Simulation summary

## Ir5Sc3Si2 (space group P4/mbm)
r²SCAN results
volume: 16 Å3/atom

## Ni4GeSi3 (space group P21/m), at 600 K
r²SCAN results
cubic anharmonic force as a percentage of the harmonic force at classical thermal displacements: 25
percentage of the inverse lifetime of heat-carrying phonons due to four-phonon collisions: 6
coherences' conductivity κC as a percentage of total lattice thermal conductivity: 10

## MgY3C4 (space group Immm)
r²SCAN results
per-atom electron population of the occupied Y(4d) states: 2.1
barycentre of the filled part of the Y 4d band referenced to the Fermi energy: -2.91 eV
per-atom electron population of the occupied C(2p) states: 3.3
barycentre of the filled part of the C 2p band referenced to the Fermi energy: -4.33 eV

## Ga2Co3Sr (space group P6/mmm)
GGA-PBEsol results
volume: 15 Å3/atom

## Al2SeS2 (space group I41md), at T = 300 K
r²SCAN+rVV10 results
κph: 5.0 W/m-K
phonon thermal conductivity of the isotopically pure crystal: 5.1 W/m-K
lattice thermal conductivity at a crystallite size of 100 nm: 2.7 W/m-K
lattice thermal diffusivity (D_lat): 3.4 mm²/s
heat capacity at constant volume (Cv): 1.47 MJ/(m³ K)
heat-capacity-weighted mean anharmonic linewidth relative to frequency (%): 1.1

## ordered Hg0.25Cd0.75Te (space group R3m)
HSE results
ρ: 6.157 g/cm^3
average nearest-neighbour interatomic distance: 2.841 angstrom
lattice parameter along the a axis: 4.642 angstrom
cell parameter along the c axis: 45.45 angstrom
mean distance d_avg of the 4 nearest atoms from the Te site: 2.842 angstrom

## amorphous HfO2 with a crystalline Hf3TaN4 metal gate, with 7 interfacial O atoms per nm²
r²SCAN with HSE06 band edges results
remark: a learned potential made the glass; doubtful
hole barrier height: 3.837 eV

## BiScO4(001) (space group P2/c), 5.3 Å thick film
GGA-PBEsol results
CBM depth below vacuum: 6.3 eV

## PdAgSbO4 (space group Imma)
r²SCAN results
per-atom electron population of the occupied Ag(4d) states: 9.9
occupied Ag 4d band center relative to the valence band maximum: -2.24 eV
per-atom electron population of the occupied Pd(4d) states: 8.6
occupied Pd 4d band center relative to the valence band maximum: -2.32 eV
per-atom electron population of the occupied Sb(5s) states: 0.8
occupied Sb 5s band center relative to the valence band maximum: -9.81 eV

## cubic KMgF3 (110)/tetragonal BaSrTi2O6 (100) [perovskite (110)] interface, lattice match 2
r²SCAN+rVV10 results
W_sep: 2.20 J m-2
shortest nearest-neighbour distance across the interface: 2.02 angstrom
interface dipole potential: 0.194 eV

## C11H10N2O4 (space group P-1)
r²SCAN+rVV10 results
B/G ratio: 2.11
P-wave velocity VP: 3.89 km/s
transverse elastic wave velocity vt: 2.10 km/s
average speed of sound: 2.34 km/s
Debye temperature: 329 K
glass limit of κ_lat: 1.0 W/m-K

## Gd6Zn23 (space group Fm-3m)
GGA-PBEsol results
total magnetic moment per atom: 0.0 μB per atom

## AlGaAg2S4 (space group I-4)
r²SCAN results
max. phonon frequency: 464 cm-1
frequency of the highest longitudinal optical (LO) mode at the Γ point: 464 cm-1
⟨ωph⟩: 212 cm-1
Debye characteristic temperature from the first moment of the phonon spectrum: 407 K
maximum phonon gap width Δω_max: 43 cm-1
zero-point energy correction: 39.5 meV atom⁻¹

## VTaO4 (space group C2/m)
r²SCAN+U results
formation energy from the elements: -2.9 eV per atom

## Rb3U2PuO9 (space group P3m1)
r²SCAN+U results
hull distance: 43 meV atom⁻¹
ρ: 7.58 g/cm^3

## Al3AuY (space group I4mm)
r²SCAN results
electrical resistivity at 300 K: 18 μΩ cm

## ZnPr2BaS5 (space group I4/mcm)
r²SCAN results
density of states effective mass for electrons: 0.53 m0
NC (300 K): 9.7e+18 per cm³
spacing of the two lowest CBs: 0.85 eV
effective mass of a hole (m*h): 0.84 m0
hole density-of-states effective mass: 0.83 m0
300 K effective density of valence-band states NV: 1.9e+19 per cm³

## GaNaS3 (space group P21)
r²SCAN results
volume: 23 Å3/atom

## CuAg3Zn2Sn2S8 (space group P1)
r²SCAN results
volume: 22 Å3/atom

## ScY2N3 (space group P-3m1), hole-type charge carriers
HSE06 with spin–orbit coupling results
peak τ-scaled power factor σS²/τ at room temperature under the constraint abs(S) ≥ 100 μV K⁻¹: 9.7 ×10¹⁰ W/(m K² s)

## SnTe0.233As0.767 (space group Fm-3m), randomly substituted solid solution
r²SCAN+rVV10 results
remark: The cell didn't keep the structure that is given, since the atoms of one kind of site moved 0.17 Å together and it was strained by 5%, so its values are those of a distorted form
mixing energy: 30.8 meV atom⁻¹
regular solution parameter Ω: 0.345 eV per shared site
ρ: 6.59 g/cm^3
departure of the cell volume from Vegard's law (positive if larger): 3.3 %

## Ti3N2 (space group R-3c)
r²SCAN results
interband part of Im ε(ω) at a photon energy of 0.5 eV: 69
interband part of Im ε(ω) at a photon energy of 0.75 eV: 42
interband part of Im ε(ω) at a photon energy of 1 eV: 32
interband part of Im ε(ω) at a photon energy of 1.25 eV: 23
interband part of Im ε(ω) at a photon energy of 1.5 eV: 19
interband part of Im ε(ω) at a photon energy of 2 eV: 20

## W7Ti(101) (space group P4/mmm), terminated by half a plane of TiW, with 2 W beneath
r²SCAN results
mean of the two principal surface stresses (tension positive): 2.4 N/m

## Rb2WCl2F4 (space group C2/m)
r²SCAN+U shifted to the HSE06 gap results
computed absorption onset relative to the band gap: 1.43 eV
direct-transition absorption onset at α = 10 × 10⁴ cm⁻¹: 6.03 eV
direct-transition absorption coefficient α(589 nm): 0.00 per μm
theoretical maximum power conversion efficiency of a 0.5 μm thick solar cell from direct absorption: 0.6 %

## cubic perovskite rubidium magnesium trifluoride, hole-type charge carriers
r²SCAN with spin–orbit coupling results
Seebeck coefficient (1e+18 cm⁻³ doping, 900 K): 927 uV/K
Seebeck coefficient (1e+19 cm⁻³ doping, 900 K): 728 uV/K
Seebeck coefficient (1e+20 cm⁻³ doping, 900 K): 530 uV/K
Seebeck coefficient (1e+21 cm⁻³ doping, 900 K): 333 uV/K

## V2CrTe6 (space group C2/m)
r²SCAN+rVV10 results
principal component of the electric field gradient at the chromium site: -1.12 ×10²¹ V/m²
EFG asymmetry parameter η at the Cr site: 0.68
absolute value of the nuclear quadrupole coupling constant of chromium: 4.06 MHz
maximum chromium nuclear quadrupole resonance (NQR) frequency: 2.18 MHz
principal component of the electric field gradient at the vanadium site: 2.99 ×10²¹ V/m²
EFG asymmetry parameter η at the V site: 0.97

## Na2FrAsSe4 (space group I-42m), fixed FrNa2AsS4 cell
r²SCAN results
computed minimum direct band gap: 1.604 eV

## CsO2Cl (space group C2/c)
HSE results
computed energy band gap: 4.6 eV

## CuClI (space group C2/m), 2D sheet, 2-layer-thick film
r²SCAN+D3(BJ) results
cleaving energy: 0.3 J m-2

## Al2NiY (space group Cmcm)
r²SCAN results
remark: without LO-TO splitting
highest phonon wavenumber at q = 0 (without LO–TO splitting): 368 cm-1

## SrZnC2N4 (space group Cmcm), electrons in the conduction band
HSE06 with spin–orbit coupling results
(PF/τ)_max (300 K): 5.3 ×10¹⁰ W/(m K² s)
(PF/τ)_max (600 K): 13 ×10¹⁰ W/(m K² s)
(PF/τ)_max (900 K): 22 ×10¹⁰ W/(m K² s)

## MgCaS2 (space group P4/mmm)
HSE results
effective mass of electrons: 0.33 m0